Calculated properties

monoclinic Rb3YAc2O6 (C2/m) by r²SCAN -> volume per atom 19.9 Å³ per atom
Nb3Pd (Pm-3n), (310) surface by r²SCAN -> work function Φ 4.02 eV
BaHAsO4·H2O (Pbca) by r²SCAN -> modulus of the arsenic nuclear quadrupole coupling e²Qq/h 77.4 MHz, highest pure quadrupole resonance frequency of arsenic 38.7 MHz
AlTi2VO6 (P1) by r²SCAN+U -> calculated minimum direct band gap 0.92 eV
hexagonal Ba3Mn2HfO9 (P63/mmc), T/K = 600 by r²SCAN+U -> κL ∥ a (within one 100 nm grain) 2.4 W m-1 K-1, intragranular κ_lat along the b axis (grain size 100 nm) 2.4 W m-1 K-1, intragranular κ_lat along the c axis (grain size 100 nm) 2.8 W m-1 K-1
monoclinic K2Ag2TeSe4 (C2/m) by HSE -> calculated minimum direct band gap 0.41 eV, calculated band-gap energy (incl. SOC) 0.16 eV, calculated minimum direct band gap with spin-orbit coupling 0.35 eV
monoclinic Rb2Pu2ZrTe6 (C2/m) by r²SCAN+rVV10 -> VB1–VB2 splitting in the spin channel of the VBM 0.17 eV
Na2ScSbS4 (P2/m) by MS0 -> volume per atom 21.5 Å³ per atom
orthorhombic BaTi2O5 (Pnma), O-site Cl (Cl_O), 4c (0.1, 0.25, 0.92) by r²SCAN with HSE06 band edges (remark: further charges may be stable) -> number of singly occupied orbitals in the +1 charge state 0.00, number of singly occupied orbitals in the 0 charge state 1
boron subarsenide (B6As), As-site P (P_As), under the most favorable growth conditions for the defect by r²SCAN with HSE06 band edges -> defect formation energy at mid-gap 0.06 eV
ZnSiN2 (I-42d) by r²SCAN -> me* in the ab plane 0.34 m_0, effective mass of electrons along the crystallographic c axis 0.35 m_0
SrPbBr4 (P2/m) by r²SCAN+rVV10 -> hole effective mass mh* at 18° to the [101] axis 0.60 m_0, hole effective mass at 20° from the a axis 3.5 m_0, hole effective mass along b 5.4 m_0
monoclinic Li5GeP3 (P21/c) by r²SCAN -> number of 4s electrons per germanium atom in filled states 1.2, Ge 4s-band center vs. VBM (occupied states) -9.73 eV, number of 4p electrons per germanium atom in filled states 2.5, number of 3p electrons per phosphorus atom in filled states 4.4, P 3p-band center vs. VBM (occupied states) -2.10 eV
Co2WAl (P4/mmm) by r²SCAN -> bulk modulus B0 182 GPa
Hf2N2S (Immm), interstitial H, in the growth that favours it most by r²SCAN with HSE06 band edges -> defect formation energy at mid-gap 1.23 eV
tetragonal zirconia-type ZrO2 (101) covered by TiAl (101) by r²SCAN+rVV10 with HSE06 band edges -> Schottky barrier Φn 1.33 eV
cubic Y6LuScO2 (Fm-3m) by HSEsol -> D(E) averaged from about 0.2 eV below to about 0.2 eV above EF 1.063 states/eV per atom
hexagonal Cd(OH)Cl (P63mc) by r²SCAN+rVV10 -> electron band mass 0.33 m_0
orthorhombic TaNb2Mo3 (Amm2) by HSE (remark: doubtful: it includes the strain energy of another functional's geometry) -> formation energy per atom -0.10 eV atom⁻¹
skutterudite IrAs3 by r²SCAN -> atomization energy per atom 4.43 eV atom⁻¹
rhombohedral LuMgPO (R-3m) by MACE-MPA-0 (machine-learned potential) (remark: without LO-TO splitting) -> highest phonon wavenumber at q = 0 (without LO–TO splitting) 513 cm⁻¹
tetragonal Sc2TiGaC (P4/mmm) by r²SCAN -> mean Bader effective charge QB of Sc 1.54 e, mean Bader effective charge QB of Ti 1.28 e, mean Bader effective charge QB of Ga -2.02 e, mean Bader effective charge QB of C -2.34 e
monoclinic Ca3Pd7As4(111) surface (C2/m) by r²SCAN -> work function Φ 3.90 eV
tetragonal SrAu6Al (P4/mmm) by r²SCAN -> ⟨V_Bader⟩(Sr) 18.6 Å³, ⟨V_Bader⟩(Au) 23.9 Å³, ⟨V_Bader⟩(Al) 5.5 Å³